First-principles data

When rhombohedral SrLa3Mn3CrO12 [R3] is calculated with r²SCAN with spin–orbit coupling, the local orbital moment on Cr for spin quantisation along the c axis is -0.026 Bohr magnetons and the Cr orbital moment for magnetization along the a axis is -0.024 Bohr magnetons.
We ran r²SCAN+rVV10 on orthorhombic AgBiGeTe3 [Imm2] and found that its Te 5p PDOS at EF (states/eV/Te atom) is 0.025.
When SrRhPdGa2 [I-4m2] is calculated with DFT-r2SCAN, the ωp is 4.53 eV, the vF,rms is 6.27 ×10⁵ m/s, the bulk resistivity × electron mean free path is 16.6 ×10⁻¹⁶ Ω m², the ħω_p,min is 4.03 eV, the maximum Drude plasma frequency is 5.41 eV and the ρλ along the most favorable axis is 13.0 ×10⁻¹⁶ Ω m².
We ran DFT-HSE06 on the point defect Ge_Al in amorphous Al2HfO5 (averaged over sites) (remark: this method missed its lab check; a learned potential made the glass; only 1 of 6 sites gave a value) and found that its vertical trap level above the valence band edge for q = +1 → 0 is 5.95 eV and its vertical transition level (+1 → 0), depth below the conduction band minimum is -0.06 eV.
When Gd2MgBe2Si2O10 [P21/c] is calculated with r²SCAN+U ΔSCF, scaled to measurement, the estimated energy of the first Ce³⁺ 4f–5d absorption band is 3.34 eV.
When ZnBeS2 [R3m] (at 600 K) is calculated with DFT-r2SCAN, the phonon frequency at 50% of cumulative κ_lat (grain size 100 nm) is 102 1/cm and the phonon frequency at 90% of cumulative κ_lat (grain size 100 nm) is 229 1/cm.
We ran rVV10 on W4Se5Te3 [P3m1] (+3% uniaxial strain along [1-100], other dimensions held) and found that its energy relative to the unstrained structure is 9.433 meV atom⁻¹ and its uniaxial stress (tension positive) is 4.190 GPa.
We ran r²SCAN with spin–orbit coupling on electrons in DyAuPb [F-43m] (remark: The undoped crystal's own electrons and holes change the coefficient by 10 μV/K or more up to 10²⁰ per cm³ at 300 K, up to 10²⁰ at 600 K and up to 10²⁰ at 900 K, and the second set's often at heavier doping and lower temperature too. Those values hang on the overlap, and on giving electrons and holes the same relaxation time. r2SCAN can close a real gap. In the DFT code and without spin-orbit coupling, HSE06 gives these bands no gap) and found that its absolute Seebeck coefficient S(T = 600 K) at doping level N = 1e+18 cm⁻³ is -51 μV/K, its absolute Seebeck coefficient S(T = 600 K) at doping level N = 1e+19 cm⁻³ is -55 μV/K, its absolute Seebeck coefficient S(T = 600 K) at doping level N = 1e+20 cm⁻³ is -85 μV/K and its absolute Seebeck coefficient S(T = 600 K) at doping level N = 1e+21 cm⁻³ is -75 μV/K.
We ran DFT-r2SCAN on tetragonal Li2BaS2 (lithium barium sulfide) [I4/mmm] and found that its average QTAIM charge of Li is 0.87 e, its average QTAIM charge of Ba is 1.49 e and its average QTAIM charge of S is -1.61 e.
We ran DFT-r2SCAN on amorphous CoTaB (atomic ratio Co:Ta:B = 72:16:12) (remark: a learned potential made the glass) and found that its harmonic phonon specific heat at 100 K is 0.177 J g⁻¹ K⁻¹, its harmonic phonon specific heat at 150 K is 0.238 J g⁻¹ K⁻¹, its harmonic phonon specific heat at 200 K is 0.272 J g⁻¹ K⁻¹, its harmonic phonon specific heat at 250 K is 0.292 J g⁻¹ K⁻¹, its harmonic phonon specific heat at 300 K is 0.305 J g⁻¹ K⁻¹ and its harmonic phonon specific heat at 400 K is 0.320 J g⁻¹ K⁻¹.
When orthorhombic CuTi2O5 (copper titanium oxide) [Cmcm] is calculated with r²SCAN+U, the heat of formation is -2.60 eV/atom.
We ran DFT-r2SCAN on hexagonal TaReSi (tantalum rhenium silicide) [P-62m] and found that its cell volume per atom is 14.7 Å3/atom.
We ran DFT-r2SCAN on AgTa(PO4)2 [C2/m] and found that its electron effective mass m* is 1.50 m0.
We ran r²SCAN+U on orthorhombic FeGaO3 and found that its upper bound on the polarization switching barrier is 116 meV atom⁻¹, its upper limit on the depth of the polar energy well is 107 meV atom⁻¹, its upper limit of the intrinsic coercive field is 193 MV/cm and its excess energy of the non-polar reference phase over the polar crystal is 107 meV atom⁻¹.
We ran DFT-r2SCAN on SrNiBN [P4/nmm] and found that its ωp is 0.98 eV, its vF,rms is 2.55 ×10⁵ m/s, its bulk resistivity × electron mean free path is 143 ×10⁻¹⁶ Ω m², its ħω_p,min is 0.64 eV, its maximum Drude plasma frequency is 1.11 eV and its ρλ along the most favorable axis is 117 ×10⁻¹⁶ Ω m².
When Cs2PtC2 [P-3m1] (at 300 K) is calculated with DFT-r2SCAN, the median phonon group velocity (heat-carrying modes, κ_max direction) is 6.3 km/s and the median lifetime of phonons carrying heat along the best-conducting direction is 2.8 ps.